Y2O2(CN2) in P-3m1, (0001) surface, ending in O over Y, from the bulk band edges by DFT-HSE06 → VBM depth below vacuum 6.78 eV
Bi₂GeTe₄ in R-3m, no. 166, (0001) surface by r2SCAN+rVV10 → VBM depth below vacuum 5.40 eV
AlSmSrO₄ in I4mm, no. 107, (110) surface by DFT-r2SCAN (remark: 4f levels left out) → VBM depth below vacuum 5.76 eV
Sr₃Si₄P₆ in P2₁/m, no. 11, (011) surface, top layer Sr, then Sr and SiP₂, from the bulk band edges by DFT-r2SCAN → VBM depth below vacuum 3.94 eV
RhCaF₆ in R-3, no. 148, (0001) surface, top layer 3 F, then Rh, from the bulk band edges by DFT-r2SCAN → VBM depth below vacuum 9.13 eV
Y₄N₂Te₃ in P2₁/c, no. 14, (100) surface, top layer Te, then Te and Y, from the bulk band edges by r2SCAN+rVV10 → VBM depth below vacuum 5.14 eV
Zn₂HgMgSe₄ in I-42m, no. 121, (102) surface, top layer Zn2HgMgSe4, then Zn2HgMgSe4, from the bulk band edges by DFT-HSE06 → VBM depth below vacuum 6.27 eV
HoHSe in P-6m2, no. 187, (0001) surface, top layer a half-occupied layer of Se, then HoH, from the bulk band edges by DFT-r2SCAN (remark: 4f levels left out) → VBM depth below vacuum 6.26 eV
BaV3O8 in P21/m, (001) surface, ending in O over Ba, from the bulk band edges by r2SCAN+U → VBM depth below vacuum 4.78 eV
In₇Te₁₀ in R32, no. 155, (10-11) surface, top layer InTe₁.₅ (out of In₂Te₂), then Te, from the bulk band edges by DFT-HSE06 → VBM depth below vacuum 5.70 eV
NbBr₄ (niobium tetrabromide) in C2/m, no. 12, (001) surface, top layer 2 Br, then Br, from the bulk band edges by r2SCAN+rVV10 → VBM depth below vacuum 6.45 eV
Ag₂CaSiSe₄ in I222, no. 23, (100) surface, 14.1 Å slab by DFT-r2SCAN → VBM depth below vacuum 5.24 eV
alpha-PbO2-type germanium dioxide, (010) surface, top layer 2 O, then Ge, from the bulk band edges by DFT-r2SCAN → VBM depth below vacuum 8.27 eV
MgBaAsF in P4/nmm, no. 129, (100) surface, 13.1 Å slab by TASK → VBM depth below vacuum 3.65 eV
ZrTiTe3 in P21/m, (010) surface, 7.6 Å film by r2SCAN+SOC → VBM depth below vacuum 4.70 eV
Ca₅S₄Se in C2/m, no. 12, (100) surface, 11.6 Å slab by DFT-HSE06 → VBM depth below vacuum 4.30 eV
Mg₄P₆N₁₂S in I-43m, no. 217, (211) surface, top layer a half-occupied layer of N, then 2 P, from the bulk band edges by DFT-r2SCAN → VBM depth below vacuum 7.33 eV
Zn₄CdSSe₄ in I-4m2, no. 119, (100) surface, 8.0 Å slab by DFT (LDA) → VBM depth below vacuum 5.71 eV
TaBi₃O₇ in C222₁, no. 20, (110) surface, top layer a half-occupied layer of O, then Bi, Bi, a half-occupied layer of O and O, from the bulk band edges by DFT-r2SCAN → VBM depth below vacuum 5.16 eV
AlInMgF₆ in P312, no. 149, (2-1-14) surface, top layer AlInMgF6, then AlInMgF6, from the bulk band edges by DFT-r2SCAN → VBM depth below vacuum 6.78 eV
GaIn₃Sb₄ in I-42m, no. 121, (101) surface, top layer In, then Sb, from the bulk band edges by r2SCAN+rVV10 → VBM depth below vacuum 4.67 eV
luzonite-type GaIn₃As₄ in P-43m, no. 215, (110) surface, top layer InGaAs₂, then As, from the bulk band edges by DFT-HSE06 → VBM depth below vacuum 5.29 eV
Cu3Ta7O19 in P63/m, (10-10) surface, ending in half a plane of O over 3 O, from the bulk band edges by DFT-HSE06 → VBM depth below vacuum 6.40 eV
Ta₂BeSiO₈ in I-4m2, no. 119, (100) surface by DFT-r2SCAN → VBM depth below vacuum 7.78 eV
NiO in Fm-3m, (110) surface, ending in NiO over NiO, from the bulk band edges by r2SCAN+U → VBM depth below vacuum 5.75 eV; vs observed: NiO (Fm-3m): surface ionisation energy 5.4 eV
HfTi3O8 in P-1, (01-1) surface, ending in TiO over half a plane of O and 2 O, from the bulk band edges by DFT-r2SCAN → VBM depth below vacuum 7.71 eV
Mg₃N₂ (magnesium nitride) in R-3c, no. 167, (01-12) surface, top layer Mg, then N, from the bulk band edges by DFT-r2SCAN → VBM depth below vacuum 4.38 eV
Al₃LaO₆ in C2/c, no. 15, (110) surface, top layer 2 O, then Al, from the bulk band edges by DFT-HSE06 → VBM depth below vacuum 8.30 eV
BaPbB₂O₆ in R-3, no. 148, (10-14) surface by DFT-r2SCAN → VBM depth below vacuum 6.05 eV
As₂Se₃ (arsenic triselenide) in Pnma, no. 62, (201) surface, top layer Se, then As₃Se₃, from the bulk band edges by r2SCAN+rVV10 → VBM depth below vacuum 5.37 eV
Ga2S2Te in Cc, (010) surface, 13.9 Å film by DFT-r2SCAN → VBM depth below vacuum 5.67 eV
FePS in P2₁/c, no. 14, (010) surface, top layer PS, then 2 Fe, from the bulk band edges by DFT-HSE06 → VBM depth below vacuum 5.84 eV